Simulation summary

compound; space group; system; functional; frequency below which heat is carried (50%) [cm-1]; frequency below which heat is carried (90%) [cm-1]
BaMnB2O5; P21/c; calculated at 600 K; r²SCAN+U; 44; 125
La3CuGeS7; P63; calculated at 600 K; r²SCAN; 37; 74
La2Si3O9; P63/m; calculated at 300 K; r²SCAN; 56; 316
Sr2SnO2Se2; C2/m; at 300 K; r²SCAN; 54; 342
HfGeS3; Pnma; calculated at 600 K; r²SCAN+rVV10; 56; 116
VBSe3; R-3; at 300 K; r²SCAN+rVV10; 54; 132
ScIn2VO6; R3; at 300 K; r²SCAN+U; 68; 162
BaTeF; C2/m; calculated at 300 K; r²SCAN+rVV10; 41; 91